formula	symmetry	system	functional	remark	result
SO2	Aea2	-0.8% uniaxial strain along [100]	HSE06+BSE	-	binding energy of the lowest Q = 0 exciton 4.079 eV; energy of the first bright exciton 3.655 eV; strong-absorption onset (α = 10 μm⁻¹) 3.642 eV
monoclinic C₆H₄Cl₂MnN₂	P2₁/c	-	r²SCAN+rVV10	-	C44 11.2 GPa; C55 1.8 GPa; C66 0.1 GPa; C15 -1.1 GPa; C25 0.2 GPa; C35 -3.9 GPa
BaH₂ (100)/NaErS₂ (101̄4) junction	-	-	r²SCAN+rVV10	-	interfacial work of separation 1.14 J/m²; minimum interfacial distance 2.14 Å; interface dipole (ID) -0.209 eV
double-layer Nb₃SiTe₆	-	-	r²SCAN+rVV10	this method failed a lab check: work of separation	work of adhesion 0.367 J/m²
orthorhombic NiTeO₃	Pnma	-	r²SCAN+U	-	enthalpy of formation -1.18 eV atom⁻¹
Cs2PdI6	Fm-3m	-	HSE	-	computed smallest direct band-gap energy Eg,dir 0.56 eV; computed SOC-corrected band gap 0.40 eV; computed direct gap Eg,dir with spin-orbit coupling included 0.64 eV
monoclinic ordered Ga₀.₇₅Al₀.₂₅N	Pm	Al-site Be	r²SCAN, against HSE06's band edges	-	acceptor level above the VBM 0.73 eV; ionization energy of the deepest defect level, measured from the nearer band edge 0.73 eV
tetragonal CuAlGeS₄	I4̄	-	r²SCAN	-	electron Fröhlich coupling constant 0.693; polaron binding energy for electrons 32 meV; polaron effective mass m*p (electron) 0.96 mₑ; average LO phonon energy 45 meV